We ran PBEsol+DMFT at 600 K with a fixed double counting on CoNb<sub>4</sub>SiTe<sub>4</sub> in Ibam (double counting: fixed, bands: pbesol, kelvin: 600) and found that its magnetic ions' share of the states at the poorer edge of the gap by DMFT, taken as 0 if there is no gap or a wide band sets it is 0.00 %.
When Ni<sub>6</sub>As in P4/mmm is calculated with DFT (r2SCAN), the states at the Fermi level is 1.24 per eV per atom.
When Ag<sub>2</sub>GaTe<sub>3</sub> in Cc is calculated with r2SCAN+rVV10, the states at the Fermi level per eV per atom of its element (Ag 4d) is 0.24, the states at the Fermi level per eV per atom of its element (Ga 4s) is 0.012, the states at the Fermi level per eV per atom of its element (Ga 4p) is 0.047, the states at the Fermi level per eV per atom of its element (Te 5s) is 0.007 and the states at the Fermi level per eV per atom of its element (Te 5p) is 0.77.
We ran DFT (r2SCAN) on the (130) surface of BaLaCuO3 in Cmcm (ending in O over CuO2) and found that its filled surface states above valence top is 0.32 eV and its tensile surface stress averaged over directions is 0.6 N/m.
When a (001)-oriented surface of TiW in Pmmn (outermost layer 2 Ti, subsurface TiW) is calculated with DFT (r2SCAN), the tensile surface stress averaged over directions is 1.7 N/m.
When UTl<sub>3</sub> in Pm-3m is calculated with DFT (r2SCAN), the nearest neighbours (U–Tl) is 3.36 Å.
We ran DFT (PBEsol) on a substitutional vanadium impurity at the niobium site in wolframite-type GaNbO<sub>4</sub> (1 out of 8) and found that its calculated widest gap near the Fermi level is 2.448 eV and its calculated gap between filled and empty levels is 2.448 eV.
When Ba<sub>4</sub>NbBi<sub>4</sub> in P4<sub>2</sub>/nmc is calculated with r2SCAN+rVV10, the shear modulus is 14 GPa and the Young's modulus is 37 GPa.
We ran r2SCAN+SOC on Cu<sub>2</sub>SiTe<sub>2</sub>Se in Cmc2<sub>1</sub> (remark: The undoped crystal's own electrons and holes change the coefficient by 10 μV/K or more up to 10¹⁹ per cm³ at 600 K and up to 10²⁰ at 900 K, and the second set's often at heavier doping and lower temperature too. Those values, of which some even have their sign reversed, hang on the gap, and on giving electrons and holes the same relaxation time. r2SCAN usually makes a gap too narrow. HSE06 gives these bands a gap of 0.94 eV) and found that its undoped conductivity over relaxation time (a, 300 K) is 0.00028 ×10¹⁸ per Ω m s, its undoped conductivity over relaxation time (a, 600 K) is 0.079 ×10¹⁸ per Ω m s, its undoped conductivity over relaxation time (a, 900 K) is 0.60 ×10¹⁸ per Ω m s, its undoped conductivity over relaxation time (b, 300 K) is 0.00029 ×10¹⁸ per Ω m s, its undoped conductivity over relaxation time (b, 600 K) is 0.090 ×10¹⁸ per Ω m s and its undoped conductivity over relaxation time (b, 900 K) is 0.75 ×10¹⁸ per Ω m s.
When Ba5Al5Pb in P-6m2 is calculated with DFT (r2SCAN), the plasma energy is 2.3 eV, the root mean square Fermi speed is 0.52 ×10⁶ m/s, the coupling weighted logarithmic mean phonon energy is 10 meV, the coupling weighted root mean square phonon energy is 15 meV, the lambda times mean square phonon energy is 74 meV² and the phonon energy below which half of lambda lies is 9.8 meV.
We ran r2SCAN+U on Mo<sub>2</sub>(PO<sub>4</sub>)(P<sub>2</sub>O<sub>7</sub>) in C2 and found that its elastic constant (C44) is 76.2 GPa, its elastic constant (C55) is 47.5 GPa, its elastic constant (C66) is 28.8 GPa, its elastic constant (C15) is 2.2 GPa, its elastic constant (C25) is -12.3 GPa and its elastic constant (C35) is -12.0 GPa.
When RhPdNi<sub>2</sub>Ge<sub>2</sub> in P4mm (uniaxial [100] strain of +1.5%) is calculated with DFT (LDA), the density of states within about 0.2 eV of the Fermi level is 0.405 states/eV per atom.
We ran hybrid DFT (HSE06) on Y<sub>2</sub>O<sub>2</sub>(SO<sub>4</sub>) in I-42m and found that its calculated least direct gap is 7.21 eV and its calculated band gap with spin-orbit coupling is 7.04 eV.
We ran a dielectric-dependent hybrid+SOC on β-Al<sub>1.5</sub>In<sub>0.25</sub>Ga<sub>0.25</sub>O<sub>3</sub>/β-AlGaO<sub>3</sub>, (001) orientation, at the in-plane lattice constant of β-Ga<sub>2</sub>O<sub>3</sub> and found that its electron barrier from the first layer into the second is 0.00786 eV, its calculated first layer's gap is 6.21 eV and its calculated second layer's gap is 6.04 eV.
We ran DFT (r2SCAN) on YNi<sub>2</sub>Al<sub>5</sub> in I4/mmm and found that its field gradient Vzz (Y) is 1.48 ×10²¹ V/m², its field gradient's asymmetry (Y) is 0.00, its field gradient Vzz (Ni) is -1.96 ×10²¹ V/m², its field gradient's asymmetry (Ni) is 0.00, its quadrupole coupling size (Ni) is 7.66 MHz and its highest NQR line (Ni) is 3.83 MHz.
We ran DFT (r2SCAN) on Ta<sub>3</sub>Nb<sub>2</sub>C<sub>4</sub>N in C2/m and found that its volume is 11 Å³/atom.
We ran DFT (r2SCAN) on Fe5Si3 in Im-3m and found that its unscreened plasma energy of free electrons is 1.93 eV, its lowest plasmon is 23.67 eV, its sunlight absorbed by an opaque piece is 48 %, its daylight through a 10 nm film is 16 % and its mean interband ε2 from 800 to 2500 nm is 15.
We ran r2SCAN+U on MnV<sub>3</sub>O<sub>8</sub> in C2 and found that its volume is 23 Å³/atom.
We ran DFT (PBEsol) on LuPdAl in Pnma (uniaxial [001] strain of -1.5%) and found that its volume is 18 Å³/atom.
When the (10-1) surface of LiNb3O8 in P21/c (ending in 4 O over Nb, from the bulk band edges) is calculated with hybrid DFT (HSE06), the surface electron affinity is 4.5 eV.
When F vacancy in BaZrF6 in Cmme (site 16o at 0.19 0.13 0.75) is calculated with r2SCAN with HSE06 band edges, the transition level above valence band (+1/0) is 7.70 eV, the transition level below conduction band (+1/0) is 1.01 eV and the transition level above valence band (0/-1) is 8.37 eV.
When Sc<sub>2</sub>RhPdAl<sub>4</sub> in Amm2 is calculated with DFT (r2SCAN), the colour CIELAB (L*) is 77, the colour CIELAB (a*) is 2, the colour CIELAB (b*) is 5 and the colour CIELAB (C*) is 5.
We ran r2SCAN+rVV10 with HSE06 band edges on tetragonal CuGaS<sub>2</sub>(103) on top of tetragonal CuBSe<sub>2</sub>(103) (remark: not checked against measurements) and found that its valence offset (film less substrate) is -0.49 eV and its conduction offset (film less substrate) is -0.66 eV.
When δ′-NbN in P6<sub>3</sub>/mmc is calculated with DFT (PBEsol), the density of states within about 0.4 eV of the Fermi level is 0.211 states/eV per atom.
We ran r2SCAN+SOC on a (001)-oriented surface of In<sub>4</sub>SnTe<sub>5</sub> in I4/mmm (film 15.5 angstroms in thickness) and found that its calculated band gap is 0.0 eV.
We ran the study of a defect (r2SCAN, against HSE06's band edges) on the chlorine interstitial in Bi<sub>12</sub>SnO<sub>20</sub> in I23 and found that its defect's formation energy in mid-gap, under the growth that favours it is 2.66 eV and its interstitial's formation energy in mid-gap, from its element is 0.91 eV.
When TlZnSnBr<sub>5</sub> in C2/c is calculated with r2SCAN+rVV10, the nearest neighbours (Zn–Br) is 2.41 Å, the nearest neighbours (Sn–Br) is 2.85 Å and the nearest neighbours (Tl–Br) is 3.19 Å.
When CrPt<sub>5</sub>Sb in P4/mmm is calculated with DFT (r2SCAN), the sizes of spin moments (with spin-orbit coupling, Cr) is 3.24 μB and the net spin moment (with spin-orbit coupling) is 3.33 μB per formula unit.
We ran DFT (LDA) on CaF2-type NiSi<sub>2</sub> (remark: without LO-TO splitting) and found that its highest zone-center phonon is 335 cm-1.
We ran r2SCAN with HSE06 band edges on a substitutional fluorine impurity at the oxygen site in Na<sub>3</sub>SbO<sub>3</sub> in I-43m and found that its zero phonon line (electron capture at charge +1) is 2.19 eV, its relaxation energy (electron capture at charge +1) is 1.10 eV, its mean phonon energy (electron capture at charge +1) is 38 meV, its lower bound on the Huang Rhys factor (electron capture at charge +1) is 29.2, its classical barrier to nonradiative capture (electron capture at charge +1) is 0.27 eV and its emission peak if radiative (electron capture at charge +1) is 1.09 eV.
We ran rVV10 on Pb<sub>2</sub>TeI<sub>2</sub> in R-3m and found that its lowest optical phonon at the zone centre (negative if imaginary) is 38.69 cm⁻¹.
We ran DFT (PBEsol) on Y<sub>2</sub>Ni<sub>2</sub>Al<sub>3</sub>Ga in Cm and found that its formation energy is -0.7 eV/atom.